[r2SCAN+rVV10] Nb2CN in Amm2: cell volume (24 atoms) = 283.1 Å³, volume per atom = 11.79 Å³
[r2SCAN] rock-salt YBi in Fm-3m: unit cell volume = 252.8 Å³, number of formula units Z = 4, volume per atom = 31.60 Å³
[LDA] Mo2Pt3Ni in P-6m2: cell volume = 84.79 Å³, number of atoms in the cell = 6
[HSEsol] NaCd2GaTe4 in I-4m2: unit-cell volume (16 atoms) = 520.8 Å³